DFT results

PBEsol on HSE06 bands+SOC run on 3C-SiC, uniaxial strain ∥ [001]: +1% finished: directionally averaged electron mobility at 300 K = 2238 cm² V⁻¹ s⁻¹, μn (∥ stress, 300 K) = 2917 cm² V⁻¹ s⁻¹, average μe perpendicular to the stress direction at T = 300 K = 1899 cm² V⁻¹ s⁻¹, one-third of the trace of the hole mobility tensor at 300 K = 223.2 cm² V⁻¹ s⁻¹, hole mobility parallel to the applied stress at 300 K = 201.4 cm² V⁻¹ s⁻¹, 300 K mobility of holes averaged over directions perpendicular to the stress = 234.2 cm² V⁻¹ s⁻¹ [experimental value: unstrained SiC (3C, F-43m): electron mobility = 1000 cm²/(V s) (300 K, Hall mobility), hole mobility = 40 cm²/(V s) (298 K)]
DFT (r2SCAN) run on intermetallic Ho3Cu4Sn4 in C2/m, No. 12 finished: mass density = 9.12 g cm⁻³, energy relative to competing phases = 7 meV atom⁻¹, DOS at EF = 0.21 per eV per atom